Computed values

r²SCAN+rVV10 predicts that Hg<sub>3</sub>Tc<sub>2</sub>O<sub>8</sub> in P-1, no. 2 has a net moment of 0.00 μB/formula unit.
r²SCAN+rVV10 gives TaNbTe<sub>4</sub> in P1, no. 1 a net magnetic moment of 0.00 μB per formula unit.
r²SCAN+U predicts that Cr<sub>2</sub>TiV<sub>2</sub>O<sub>10</sub> in P4<sub>2</sub>nm, no. 102 has a total magnetic moment of 0.00 μB/formula unit.
r²SCAN+rVV10 predicts that WAs2 in C2/m has a total spin moment of 0.00 μB per formula unit.
DFT (r2SCAN) predicts that NiIr<sub>7</sub> in Fm-3m, no. 225 has a total magnetic moment per formula unit of 2.58 μB.
r²SCAN+rVV10 gives Rb<sub>2</sub>NiO<sub>2</sub> in I4/mmm, no. 139 a total magnetization per formula unit of 0.00 μB.
DFT (r2SCAN) predicts that BaPb<sub>3</sub>Bi in R3m, no. 160 has a magnetic moment per formula unit of 0.00 μB.
PBE+U predicts that CsBaNiO<sub>3</sub> in Cmce, no. 64 has a total magnetic moment of 0.00 μB/formula unit.
DFT (PBEsol) predicts that Li<sub>2</sub>Cu<sub>2</sub>CoO<sub>5</sub> in C2/m, no. 12 has a magnetic moment of 0.00 μB per formula unit.
PBE0 gives LiBa<sub>23</sub>Sr<sub>6</sub>O<sub>30</sub> in P1, no. 1 (remark: the magnetic order is undecided) a magnetic moment per formula unit of 1.00 μB.
DFT (r2SCAN) gives ZrFe<sub>4</sub>SiGe in Cmmm, no. 65 (remark: another spin order may be lower) a net magnetic moment of 9.55 μB per formula unit.
r²SCAN+rVV10 gives ZnAlBiTe in P3m1, no. 156 a net magnetic moment of 0.00 μB per formula unit.
DFT (r2SCAN) predicts that LiSrPb in P-6m2, no. 187 has a net magnetic moment of 0.00 μB/formula unit.
DFT (PBEsol) gives CaEr2S3 in P-3m1 (remark: another spin order may be lower) a total spin moment of 4.59 μB/formula unit.
DFT (PBE) predicts that LaMnC<sub>2</sub> in P4<sub>1</sub>, no. 76 (remark: another spin order may be lower) has a magnetic moment per formula unit of 2.07 μB.
DFT (r2SCAN) predicts that MnPtF6 in R-3 has a net magnetic moment of 0.00 μB per formula unit.